DFT results

## Sc3Pd2Cu (P4/mmm)
PBEsol+DMFT results
electronic heat capacity coefficient γ: 8.778 mJ/(mol K²)